compound; space group; case; lab value; functional; calculated band gap [eV]
Bi6GeSe10; R-3m; -; -; r2SCAN+rVV10; 0.64
Li6OCl4; R-3c; -; -; HSE06 hybrid DFT; 5.76
K5AsS4Cl2; Amm2; -; -; HSE06 hybrid DFT; 3.31
hexagonal InGaO3; P6_3/mmc; on the r2SCAN structure; InGaO3 (β-Ga2O3 type, C2/m): band gap = 3.3 eV (approximate); HISS; 4.35
ScAlN2; C2/m; +2% uniaxial strain along [100]; -; B3PW91; 2.19
LaNiCl; R-3m; -; -; HSE06 hybrid DFT; 0.51
Ga2PSb; P3m1; P3m1 order with 38% unlike pairs; -; HSE06 hybrid DFT; 0.00
HfTe; P-6m2; -; -; HSE06 hybrid DFT; 0.00